Computed values

r²SCAN+rVV10 run on RhGeSe4 [C2/m] finished: stiffness matrix element C11 = 69.1 GPa, stiffness matrix element C12 = 45.5 GPa, stiffness matrix element C13 = 46.1 GPa, stiffness matrix element C22 = 133 GPa, stiffness matrix element C23 = 44.2 GPa, stiffness matrix element C33 = 132 GPa
r²SCAN+rVV10 run on Cd2TeSe [P3m1] finished: stiffness matrix element C11 = 65.9 GPa, stiffness matrix element C12 = 40.3 GPa, stiffness matrix element C13 = 33.8 GPa, stiffness matrix element C33 = 76.9 GPa, stiffness matrix element C44 = 11.2 GPa, stiffness matrix element C14 = -1.1 GPa
DFT (r2SCAN) run on Cu3Au2 [C2/m] finished: stiffness matrix element C46 = -6.2 GPa
DFT (r2SCAN) run on LaMg3Zn3 [P63/m] finished: stiffness matrix element C11 = 44.5 GPa, stiffness matrix element C12 = 41.1 GPa, stiffness matrix element C13 = 42.4 GPa, stiffness matrix element C33 = 84.0 GPa, stiffness matrix element C44 = 24.2 GPa
DFT (r2SCAN) run on Ti2ZnO [Cmcm] finished: stiffness matrix element C44 = 52.8 GPa, stiffness matrix element C55 = 97.7 GPa, stiffness matrix element C66 = 94.4 GPa
DFT (r2SCAN) run on Ca3RhSn [Fmmm] finished: stiffness matrix element C11 = 111 GPa, stiffness matrix element C12 = 19.9 GPa, stiffness matrix element C13 = 21.4 GPa, stiffness matrix element C22 = 72.5 GPa, stiffness matrix element C23 = 26.7 GPa, stiffness matrix element C33 = 83.5 GPa
r²SCAN+rVV10 run on C12H16CuN4O4 [P21/c] finished: stiffness matrix element C46 = -1.1 GPa
DFT (r2SCAN) run on ScNiPd [C2/m] finished: stiffness matrix element C46 = -5.3 GPa
DFT (r2SCAN) run on Rh3PtGe2 [Pmc21] finished: stiffness matrix element C44 = 70.5 GPa, stiffness matrix element C55 = 93.7 GPa, stiffness matrix element C66 = 65.5 GPa
r²SCAN+rVV10 run on CaAg2GeSe4 [I222] finished: stiffness matrix element C44 = 8.0 GPa, stiffness matrix element C55 = 12.2 GPa, stiffness matrix element C66 = 9.8 GPa
DFT (r2SCAN) run on Ca2YZn3 [Cmmm] finished: stiffness matrix element C11 = 91.7 GPa, stiffness matrix element C12 = 11.9 GPa, stiffness matrix element C13 = 29.5 GPa, stiffness matrix element C22 = 91.5 GPa, stiffness matrix element C23 = 28.5 GPa, stiffness matrix element C33 = 77.5 GPa
r²SCAN+U run on BaMn3Cr4O12 [Im-3] finished: stiffness matrix element C11 = 356 GPa, stiffness matrix element C12 = 139 GPa, stiffness matrix element C44 = 89.0 GPa
DFT (r2SCAN) run on Sr13Ir2 [P-1] finished: stiffness matrix element C24 = -0.6 GPa, stiffness matrix element C25 = -1.4 GPa, stiffness matrix element C26 = -2.3 GPa, stiffness matrix element C34 = 0.0 GPa, stiffness matrix element C35 = 2.3 GPa, stiffness matrix element C36 = 0.9 GPa
DFT (r2SCAN) run on Sn8O5(PO4)2 [C2/m] finished: stiffness matrix element C46 = 3.4 GPa
r²SCAN+U run on ZnCrSnF6 [Cc] finished: stiffness matrix element C46 = 9.7 GPa
DFT (r2SCAN) run on V2MnIr3 [Cmmm] finished: stiffness matrix element C44 = 168 GPa, stiffness matrix element C55 = 173 GPa, stiffness matrix element C66 = 206 GPa
DFT (r2SCAN) run on Mg11Rh2 [I-43m] finished: stiffness matrix element C11 = 103 GPa, stiffness matrix element C12 = 34.1 GPa, stiffness matrix element C44 = 27.9 GPa
DFT (r2SCAN) run on Sc4CoPt3 [I4/mmm] finished: stiffness matrix element C11 = 200 GPa, stiffness matrix element C12 = 81.0 GPa, stiffness matrix element C13 = 119 GPa, stiffness matrix element C33 = 159 GPa, stiffness matrix element C44 = 57.2 GPa, stiffness matrix element C66 = 45.8 GPa
r²SCAN+U run on Ca2W3O8 [Cm] finished: stiffness matrix element C11 = 220 GPa, stiffness matrix element C12 = 73.5 GPa, stiffness matrix element C13 = 105 GPa, stiffness matrix element C22 = 265 GPa, stiffness matrix element C23 = 104 GPa, stiffness matrix element C33 = 299 GPa
r²SCAN+U run on holmium orthochromite [Pnma] finished: stiffness matrix element C11 = 362 GPa, stiffness matrix element C12 = 139 GPa, stiffness matrix element C13 = 172 GPa, stiffness matrix element C22 = 355 GPa, stiffness matrix element C23 = 125 GPa, stiffness matrix element C33 = 328 GPa
DFT (r2SCAN) run on YSc2Se4 [P2/m] finished: stiffness matrix element C46 = 10.8 GPa
r²SCAN+rVV10 run on ordered Mg0.5Cd0.5Te [Amm2] finished: stiffness matrix element C44 = 12.2 GPa, stiffness matrix element C55 = 12.4 GPa, stiffness matrix element C66 = 7.2 GPa
DFT (r2SCAN) run on Hf2SnB [P63/mmc] finished: stiffness matrix element C11 = 242 GPa, stiffness matrix element C12 = 60.8 GPa, stiffness matrix element C13 = 64.7 GPa, stiffness matrix element C33 = 238 GPa, stiffness matrix element C44 = 85.2 GPa
DFT (r2SCAN) run on Zr2IrPd [P21/m] finished: stiffness matrix element C46 = -6.5 GPa
DFT (r2SCAN) run on Mo3Cr2MnB4 [Amm2] finished: stiffness matrix element C11 = 498 GPa, stiffness matrix element C12 = 172 GPa, stiffness matrix element C13 = 148 GPa, stiffness matrix element C22 = 542 GPa, stiffness matrix element C23 = 146 GPa, stiffness matrix element C33 = 478 GPa
r²SCAN+rVV10 run on PdC6N4H8Cl2 [P-1] finished: stiffness matrix element C45 = 2.2 GPa, stiffness matrix element C46 = 4.2 GPa, stiffness matrix element C56 = 1.3 GPa
r²SCAN+rVV10 run on C10H15LiO2S [P-1] finished: stiffness matrix element C24 = 2.8 GPa, stiffness matrix element C25 = -3.6 GPa, stiffness matrix element C26 = 0.0 GPa, stiffness matrix element C34 = -0.9 GPa, stiffness matrix element C35 = 2.7 GPa, stiffness matrix element C36 = 1.1 GPa
r²SCAN+U run on CaFe2Sb2(PO4)6 [R-3] finished: stiffness matrix element C15 = 2.6 GPa
DFT (r2SCAN) run on Zr4SiTe2 [I4/mcm] finished: stiffness matrix element C11 = 140 GPa, stiffness matrix element C12 = 54.9 GPa, stiffness matrix element C13 = 49.6 GPa, stiffness matrix element C33 = 193 GPa, stiffness matrix element C44 = 44.9 GPa, stiffness matrix element C66 = 58.6 GPa
r²SCAN+rVV10 run on C9H10HoN3O9 [P-1] finished: stiffness matrix element C45 = 3.9 GPa, stiffness matrix element C46 = -0.6 GPa, stiffness matrix element C56 = -1.0 GPa
DFT (r2SCAN) run on Ti5Ga2Si2 [Cmce] (remark: elastically unstable) finished: stiffness matrix element C11 = 235 GPa, stiffness matrix element C12 = 69.4 GPa, stiffness matrix element C13 = 73.9 GPa, stiffness matrix element C22 = 245 GPa, stiffness matrix element C23 = 73.4 GPa, stiffness matrix element C33 = 256 GPa
DFT (r2SCAN) run on Sr7H12Br2 [P-6] finished: stiffness matrix element C11 = 71.7 GPa, stiffness matrix element C12 = 20.2 GPa, stiffness matrix element C13 = 21.7 GPa, stiffness matrix element C33 = 81.2 GPa, stiffness matrix element C44 = 30.7 GPa